Computed values

According to HSE06+SOC, p-type transport in Li<sub>6</sub>NaRbSi<sub>2</sub>O<sub>8</sub> [C2/m] (remark: The holes are so heavy that they may hop rather than move in bands, which the calculation assumes) has a highest power factor over relaxation time (300 K) of 6.6 ×10¹⁰ W/(m K² s), a highest power factor over relaxation time (600 K) of 7.9 ×10¹⁰ W/(m K² s) and a highest power factor over relaxation time (900 K) of 8.4 ×10¹⁰ W/(m K² s).

According to DFT (r2SCAN), Zn<sub>3</sub>Rh<sub>4</sub>Sb [I4/mmm] has an energy of formation of -0.51 eV per atom.

According to DFT (r2SCAN), YLa<sub>2</sub>S<sub>3</sub> [I4/mmm] has an absorption of a small sphere in water (400 to 700 nm) of 51 μm²/μm³ and an absorption of a small sphere in water (700 to 1350 nm) of 7.0 μm²/μm³.

According to DFT (r2SCAN), Co<sub>2</sub>TiZr [Cmcm] has a resistivity times mean free path along worst axis of 13.6 ×10⁻¹⁶ Ω m² and a spin polarisation of current of 32 %.